DFT results

| formula | space group | system | functional | remark | result |
|---|---|---|---|---|---|
| Mg2HgZnS4 | I-42m | Li incorporated on the Zn sublattice | r²SCAN with HSE06 band edges | - | transition level above valence band (+1/-1) 0.76 eV; transition level below conduction band (+1/-1) 2.03 eV |
| alpha-quartz SiO2 | P3221 | Zr on Si's site next to interstitial Cu | PBE0 | the host may rearrange around Zr_Si–Cu_i(-1) | transition level above valence band (+1/-1) 5.96 eV |
| KCaF3 | Pnma | F vacancy, site 4c at 0.47 0.25 0.58 | DD-RSH-CAM | - | transition level above valence band (+1/0) 10.13 eV; transition level below conduction band (+1/0) 3.19 eV; transition level above valence band (0/-1) 11.65 eV; transition level below conduction band (0/-1) 1.67 eV |
| TaON | C2/m | N on O's site, site 4i at 0.36 0 0.79 | HSE06 | - | transition level above valence band (+3/+2) 0.49 eV; transition level below conduction band (+3/+2) 2.88 eV |